DFT results

Task: estimate the DD-RSH-CAM, as a correction to r²SCAN+rVV10 result for the (100) face of monoclinic GeSiSe₃ (P2₁/c).
Answer: surface ionization energy (IE) calculated with the DD-RSH-CAM hybrid functional 5.90 eV and surface DD-RSH-CAM electron affinity 3.58 eV